Within Stillinger-Weber (force field), Hg2S3SeZn2 [Cm] is found to have a unit cell volume (16 atoms) of 371.2 Å³. h-ScN [P63/mmc] was studied in DFT-r2SCAN, where its unit cell volume equals 53.56 Å³ and its number of atoms in the cell equals 4. Within r2SCAN+SOC, CeIr5 [P6/mmm] is found to have a unit cell volume of 104.1 Å³ and a number of atoms in the cell of 6. Na2ZnSn2S6 [Fdd2] was studied in r2SCAN+rVV10, where its unit cell volume equals 2209 Å³ and its number of atoms in the cell equals 88. Within r2SCAN+U, MnNa4O4 [P-1] is found to have a unit cell volume of 239.0 Å³ and a number of formula units Z of 2. Within DFT-r2SCAN, Fe13Si2 [P-1] is found to have a unit cell volume (15 atoms) of 172.9 Å³. Cu3HfO11Ta3 [R-3c] was studied in r2SCAN+U, where its unit cell volume (hexagonal axes, 108 atoms) equals 1284 Å³. Within DFT-r2SCAN, TaW3B4 [Cm] is found to have a unit cell volume of 169.2 Å³, a number of formula units Z of 2 and a volume per atom of 10.57 Å³. Within PET-MAD-S 1.6 (machine-learned potential), Hf5Ir [C2/m] is found to have a unit cell volume (12 atoms) of 244.8 Å³. Within rev-vdW-DF2, LiGaSeS [I212121] is found to have a unit cell volume (Z = 4) of 349.9 Å³. Cl5O2U2 [Cmmm] was studied in LDA+U, where its unit cell volume (18 atoms) equals 463.3 Å³. Within DFT-PBEsol, Cl3Cs [R-3m] is found to have a unit cell volume (hexagonal axes) of 564.0 Å³, a number of atoms in the cell of 12 and a volume per atom of 47.00 Å³. Within DFT-r2SCAN, InS4Sc2 [C2/m] is found to have a unit cell volume (28 atoms) of 635.9 Å³. Ti2CoIrRh2 [P2/c] was studied in DFT-PBEsol, where its unit cell volume equals 324.6 Å³ and its number of formula units Z equals 4. Within PET-MAD-S 1.6 (machine-learned potential), AgAu3Ba3In2 [Cm] is found to have a unit cell volume of 530.9 Å³ and a number of formula units Z of 2. Au2Mg6Pt [P-62m] was studied in DFT-r2SCAN, where its unit cell volume (9 atoms) equals 171.9 Å³. orthorhombic FeO3Y was studied in rVV10, where its unit cell volume equals 230.8 Å³ and its number of formula units Z equals 4. SrEuAg4Sn4 [P4mm] was studied in DFT-PBEsol, where its unit cell volume equals 242.6 Å³, its number of formula units Z equals 1 and its volume per atom equals 24.26 Å³. CuPbRh2 [Fm-3m] was studied in DFT-r2SCAN, where its unit cell volume (Z = 4) equals 245.3 Å³ and its volume per atom equals 15.33 Å³. Within DFT-PBEsol, layered LiO2Ti is found to have a unit cell volume (hexagonal axes) of 106.3 Å³ and a number of atoms in the cell of 12. Ti2VO5 [Cc] was studied in r2SCAN+U, where its unit cell volume (Z = 4) equals 341.4 Å³ and its volume per atom equals 10.67 Å³. GePbCSn [R3m] was studied in DFT-PBE, where its unit cell volume (hexagonal axes) equals 281.1 Å³ and its number of formula units Z equals 3. Within DFT-r2SCAN, Li4CuNI2 [Immm] is found to have a unit cell volume of 319.6 Å³ and a number of atoms in the cell of 16. Within DFT (LDA), CN2Ta6 [P-31m] is found to have a unit cell volume of 117.8 Å³ and a number of formula units Z of 1.